When Ga<sub>2</sub>Al<sub>3</sub>As<sub>2</sub>Sb<sub>3</sub> (space group Cm) is calculated with DFT-PBE, the cell volume V is 548.8 Å³ and the number of formula units Z is 2.

When rock-salt zinc oxide (space group Fm-3m) is calculated with DFT-HSE06, the cell volume is 78.08 Å³ and the number of atoms in the cell is 8.

We ran DFT-r2SCAN on Hf<sub>5</sub>GaGe<sub>3</sub> (space group P6<sub>3</sub>/mcm) and found that its unit cell volume (18 atoms) is 329.0 Å³ and its volume per atom is 18.28 Å³.

When La3RuSn (space group Pm-3m) is calculated with SCAN, the cell volume is 158.3 Å³, the number of atoms in the cell is 5 and the volume per atom is 31.66 Å³.